1. bismuth sesquioxide (#14), S at the O position (S_O), site 4e at 0.07 0.13 0.82, in the growth that favours it most: r²SCAN with HSE06 band edges (remark: further charges may be stable) defect formation energy of the +4 charge state for EF at the valence band edge -1.33 eV, defect formation energy of the +3 charge state for EF at the valence band edge -1.28 eV, defect formation energy of the +2 charge state for EF at the valence band edge -0.47 eV, defect formation energy of the +1 charge state for EF at the valence band edge 0.69 eV, defect formation energy of the 0 charge state for EF at the valence band edge 1.31 eV
2. Tl3NbS4 (#217): r²SCAN Kurtz–Perry effective second-harmonic generation coefficient dKP 10.1 pm/V, max. d_SHG (all polarizations parallel) 13.8 pm/V, n 2.59, Miller δ 0.054 pm/V
3. double-layer MoS2: r²SCAN+rVV10 normal stiffness 74.6 GPa/nm, ks 24.4 GPa/nm, spacing between the closest atomic planes of the two layers 3.12 Å
4. CuCoMnTe3 (#11): r²SCAN+rVV10 ρλ along the worst axis 185 ×10⁻¹⁶ Ω m², spin polarization of the current 3 %